First-principles data

formula & symmetry & method & remark & result \\
\hline
cubic perovskite GeTiO₃ & - & MACE-MPA-0 (machine-learned potential) & - & unit cell volume (Z = 1) 58.85 Å³ \\
ScAu₂Ga & Fm-3m, #225 & r²SCAN & - & unit cell volume (16 atoms) 283.1 Å³ \\
YFe₂NiZn₂ & P6/mmm, #191 & PBE & - & unit cell volume 278.1 Å³; number of atoms in the cell 18; volume per atom 15.45 Å³ \\
RbMnGaF6 & Pnma & r²SCAN & - & unit cell volume (36 atoms) 527.0 Å³ \\
La₂Pd₄AlGe₃ & P-4m2, #115 & r²SCAN & - & unit cell volume (Z = 1) 194.3 Å³ \\
wurtzite GaN & P6₃mc, #186 & r²SCAN & - & unit cell volume (4 atoms) 45.74 Å³; volume per atom 11.43 Å³ \\
Ca₂MoO₄ & I4/mmm, #139 & r²SCAN & - & unit cell volume (Z = 2) 181.8 Å³ \\
demicheleite-(Cl) (BiSCl) & - & HSE06 & it relaxed far from the starting structure & unit cell volume 346.6 Å³; number of atoms in the cell 12; volume per atom 28.88 Å³ \\
Mn2B2Al MAB phase & Cmmm & PBEsol & - & unit cell volume (Z = 2) 88.32 Å³; volume per atom 8.832 Å³ \\
Rb2ThBr6 & P-3m1 & r²SCAN+rVV10 & - & unit cell volume 323.2 Å³; number of atoms in the cell 9; volume per atom 35.91 Å³ \\
cubic K2SiH6 & Fm-3m & r²SCAN & - & unit cell volume (36 atoms) 467.3 Å³; volume per atom 12.98 Å³ \\
Ba₂ZrO₃(O₂) & Cm, #8 & HSE06 & - & unit cell volume (16 atoms) 269.6 Å³; volume per atom 16.85 Å³ \\
Ni15VSi8O32 & R-3m & r²SCAN+U & - & unit cell volume (hexagonal axes, 168 atoms) 1578 Å³ \\
Lu₄Ir₇Ge₆ & Im-3m, #229 & r²SCAN & - & unit cell volume (Z = 2) 566.1 Å³; volume per atom 16.65 Å³ \\
M-type LuTaO4 & C2/c & PET-OMAD-S (machine-learned potential) & - & unit cell volume (Z = 4) 283.2 Å³ \\
Rb₂NaBiCl₆ & Fm-3m, #225 & HSEsol & - & unit cell volume (Z = 4) 1233 Å³ \\